Calculated properties

compound	symmetry	system	functional	result
CrSCl	P3m1	under 2 GPa	HSE	calculated band-gap energy 2.8 eV
ErCrTeO$_{6}$	P$\bar{3}$1c	T = 600 K	r²SCAN+U	force from third-order IFCs as % of that from second-order IFCs at classical thermal displacements 19; percentage of the inverse lifetime of heat-carrying phonons due to four-phonon collisions 8; percentage of κ$_{lat}$ carried by phonon coherences 7
Ga$_{4}$TiO$_{8}$	C2/m	(20$\bar{1}$) facet	the study of adsorption in HSE06 (starting from r²SCAN's structures)	HSE06 adsorption energy of H -0.17 eV
(NH4)2Fe(C2O4)Cl3·2H2O	P21/m	-	HSE	largest absolute integrated magnetization in any Fe atomic sphere 4.04 Bohr magnetons; largest absolute integrated magnetization in any Cl atomic sphere 0.11 Bohr magnetons
CaPdSi3	I4mm	-	r²SCAN	R(450 nm) 53 %; R(550 nm) 46 %; R(633 nm) 47 %; R(650 nm) 47 %
Ca$_{4}$YO(BO$_{3}$)$_{3}$	Cm	valence-band holes	r²SCAN + SOC	peak τ-scaled power factor σS²/τ at 300 K 8.8 ×10¹⁰ W/(m K² s); peak τ-scaled power factor σS²/τ at 600 K 9.5 ×10¹⁰ W/(m K² s); peak τ-scaled power factor σS²/τ at 900 K 9.0 ×10¹⁰ W/(m K² s)
La2Au4Al3	Cmce	-	r²SCAN	V$_{zz}$ at the La nucleus -3.39 ×10²¹ V/m²; magnitude of C$_{Q}$(La) 16.9 MHz; maximum lanthanum nuclear quadrupole resonance (NQR) frequency 3.44 MHz
ordered Cs$_{0.5}$Rb$_{0.5}$RuS$_{2}$	Cm	-	r²SCAN+rVV10	ΔE$_{hull}$ 93 meV per atom; atomisation energy per atom 4.21 eV atom⁻¹; density 4.32 g/cc